NaMn2AuP2 in I4mm by a calculation of effective masses (r2SCAN on HSE06's structure, without spin-orbit coupling) => effective hole mass mh* along the direction of smallest mass 0.34 mₑ, highest hole effective mass in any crystal direction 1.11 mₑ, density of states effective mass of holes mdh 0.67 mₑ, splitting between the top two valence bands at the VBM 0.20 eV, minimum energy spacing between the highest and second-highest valence bands near the band edge 0.13 eV
Ba2YNbO6 in Fm-3m by a calculation of effective masses (r2SCAN on HSE06's structure, without spin-orbit coupling) => effective hole mass mh* along the direction of smallest mass 2.19 mₑ, highest hole effective mass in any crystal direction 2.19 mₑ, splitting between the top two valence bands at the VBM 0.00 eV, minimum CB to CB+1 separation ΔE_min around the CBM 0.00 eV, minimum energy spacing between the highest and second-highest valence bands near the band edge 0.00 eV
ScAlSe3 in Ama2 by a calculation of effective masses (r2SCAN on HSE06+D3's structure, without spin-orbit coupling) => effective hole mass mh* along the direction of smallest mass 0.24 mₑ, highest hole effective mass in any crystal direction 2.51 mₑ, splitting between the top two valence bands at the VBM 0.20 eV, minimum CB to CB+1 separation ΔE_min around the CBM 0.05 eV, minimum energy spacing between the highest and second-highest valence bands near the band edge 0.10 eV, energy of the lowest opposite-spin conduction state above the conduction band minimum 0.00 eV